First-principles data

Crystal & Space group & Theory & Remark & Result \\
\hline
Sc2N & P-3m1 & HSE06 hybrid DFT & - & unit cell volume (Z = 1) 48.31 Å³ \\
15R-ZnS & R3m & DFT (PBEsol) & - & unit cell volume (hexagonal axes, Z = 15) 575.5 Å³; volume per atom 19.18 Å³ \\
Cu2SO5 & C2/m & r2SCAN meta-GGA & - & conventional cell volume (Z = 4) 382.8 Å³ \\
ScTiN2 & R-3m & r2SCAN meta-GGA & - & unit cell volume (hexagonal axes, 12 atoms) 124.2 Å³; volume per atom 10.35 Å³ \\
Cs2CaSnCl6 & Fm-3m & r2SCAN+rVV10 & - & unit cell volume 1302 Å³; number of atoms in the cell 40; volume per atom 32.55 Å³ \\
Sc2RuPd & P4/mmm & MACE-MPA-0 (machine-learned potential) & - & unit cell volume 68.95 Å³; number of atoms in the cell 4 \\
La2P & I4/mmm & r2SCAN meta-GGA & - & cell volume (12 atoms) 328.9 Å³ \\
TiMoS3Se & P3m1 & GFN1-xTB (tight binding) & doubtful: it relaxed to a cell whose proportions differ from the given one's by over 8% & cell volume V (Z = 1) 108.7 Å³ \\